Calculated properties

BEEF-vdW gives Pt2Co4NiAl7 (Pm, No. 6) a cell volume V of 178.2 Å³, a number of formula units Z of 1 and a volume per atom of 12.73 Å³. PET-OMat-S (machine-learned potential) gives CrNbS4 (Cmmm, No. 65) a cell volume V of 231.2 Å³ and a number of formula units Z of 2. rev-vdW-DF2 predicts that Zr2TiS2Se4 (P3m1, No. 156) has a cell volume V of 207.0 Å³ and a number of formula units Z of 1. mBEEF gives BaSrIr2O6 (P3m1, No. 156) a cell volume V of 146.3 Å³ and a number of formula units Z of 1.